r2SCAN with HSE06 band edges predicts that the Ti2AlC/diamond(100) interface (remark: this method failed its lab check) has a Schottky barrier to the conduction band of 3.88 eV and a Schottky barrier to the valence band of 1.42 eV.
r²SCAN predicts that strontium orthogermanate (Fddd) has an energy above the hull (EAH) of 22 meV/atom, a cohesive energy of the solid of 5.41 eV per atom and a crystallographic density D_x of 4.61 g/cc.
PET-OMAD-S (machine-learned potential) gives ZrTi2AgN (P4/mmm) (+2% uniaxial strain along [110]) an average volume per atom of 15 A^3/atom.
r2SCAN+U, scaled to measurement gives Zn3Se2S (Cc) a r²SCAN+U emission energy E_em of Mn²⁺ of 2.23 eV.
r2SCAN+U gives CsFe2P5O16 (Pc) a B/G ratio of 1.48, a speed of sound (longitudinal) of 5.52 km/s, a transverse sound velocity of 3.29 km/s, a mean sound velocity v_m of 3.65 km/s, a θ_D of 448 K and a κ_min of 1.1 W/m-K.
LDA predicts that Heusler Ni2TiGa (Fm-3m) has a net spin moment of 0.0 μ_B/atom.
r2SCAN shifted to the HSE06 gap+SOC predicts that Y3BiO6 (Cmc21) has a long-wavelength refractive index of 2.19, an ε_∞ of 4.81, a real refractive index (589 nm) of 2.33, an optical anisotropy Δn in the long-wavelength limit of 0.105, a birefringence value (Δn) at λ = 589 nm of 0.108 and an E_onset (direct absorption, α = 1/μm) of 2.43 eV.
r2SCAN+U+rVV10 gives Fe9(OH)27·5H2O (P1) a magnetisation with non-collinear order allowed of 0.00 T and an energy gain of the most stable spin configuration, collinear or otherwise, over ferromagnetic alignment of 121 meV per magnetic atom.
GGA-PBEsol gives Ni substituting for Pd in Mg5PdZn2 (Fmmm) (1 in 4) a density of electronic states g(E) within roughly 0.4 eV on either side of the Fermi level of 0.334 states/eV per atom.
r2SCAN+rVV10 predicts that Sc6Ru2Li3Ag (I4mm) has an average volume per atom of 19 A^3/atom.
HSE06 gives Ag2HgGeTe2Se2 (C2) a calculated minimum direct energy gap of 0.41 eV, a bandgap calculated with spin–orbit coupling (SOC) of 0.25 eV, a crystallographic density D_x of 6.37 g/cc and a formation energy with respect to competing phases of 20 meV/atom.
r2SCAN+rVV10 shifted to the HSE06 gap gives RbNaBr2 (R-3m) an E_onset (direct absorption, α = 1/μm) of 5.39 eV, a calculated excess of the optical onset over the energy gap of 0.02 eV, an E_onset (direct absorption, α = 10/μm) of 6.17 eV, an absorption coefficient at 589 nm from direct transitions of 0.00 per μm and a photovoltaic efficiency limit of a 0.5 μm film from direct optical transitions of 0.0 %.